1. CaSb₄O₄(SO₄)₂(OH)₂·2H₂O (space group #15): r2SCAN+rVV10 mean Bader charge (Ca) 1.67 e, mean Bader charge (Sb) 2.02 e, mean Bader charge (H) 0.65 e, mean Bader charge (S) 4.06 e, mean Bader charge (O) -1.36 e
2. Rb₃PbPu₃Se₈ (space group #166): r2SCAN+rVV10 calculated band gap 0.00 eV
3. Ba₃Ga₂Sn₄ (space group #12): DFT-r2SCAN electrons per atom (filled shells, Ba 5p) 6.0, band centre from the Fermi level (filled shells, Ba 5p) -14.19 eV, electrons per atom (filled shells, Ga 4s) 1.3, band centre from the Fermi level (filled shells, Ga 4s) -6.49 eV, electrons per atom (filled shells, Ga 4p) 2.2, band centre from the Fermi level (filled shells, Ga 4p) -3.34 eV
4. WV₃Se₈ (space group #8): HSEsol largest spin moment on one atom 1.367 μB
5. BaMgSi (space group #129), (100) surface, terminated by BaMgSi over BaMgSi: DFT-r2SCAN outer atoms move out from slab middle (Ba) 0.06 Å, outer atoms move out from slab middle (Mg) -0.11 Å, outer atoms move out from slab middle (Si) -0.28 Å
6. YNi₂Si₂ (space group #139): DFT-r2SCAN plasma energy (a) 4.6 eV, plasma energy (c) 5.9 eV
7. ordered Ge₀.₁Si₀.₉C (space group #156), temperature: 300: DFT-r2SCAN lattice thermal conductivity in its best direction at 300 K by the Boltzmann equation in r2SCAN 276.47 W/(m K), mean lattice thermal conductivity with one isotope of each element at 300 K by the Boltzmann equation in r2SCAN 275.31 W/(m K), share of the heat-carrying phonons' scattering that is by four-phonon collisions at 300 K by the Boltzmann equation in r2SCAN 1.0 %, free path beyond which half of the heat is carried at 300 K by the Boltzmann equation in r2SCAN 420.2 nm, lattice thermal conductivity along a at 300 K by the Boltzmann equation in r2SCAN 276.47 W/(m K), lattice thermal conductivity along b at 300 K by the Boltzmann equation in r2SCAN 276.47 W/(m K)
8. TiRu₂ (space group #139): DFT-r2SCAN volume 14.3 Å³/atom
9. GeSb4STe6 (space group P-3m1): r2SCAN+rVV10 lowest optical phonon at the zone centre (negative if imaginary) 14.05 cm⁻¹
10. KSrRu2O8 (space group C2/m): DFT-HSE06 calculated gap of one spin 3.89 eV
11. MnIrZnGa (space group #216): DFT-r2SCAN site moments (Mn) 3.76 μB, site moments (Ir) 0.11 μB, site moments (Zn) -0.04 μB, site moments (Ga) -0.06 μB
12. URuAl5 (space group P4/mmm): DFT-HSE06 (remark: not the ground state) density of states within about 0.2 eV of the Fermi level 0.434 states/eV per atom, spin polarisation near the Fermi level 17.75 %, largest spin moment on one atom 1.964 μB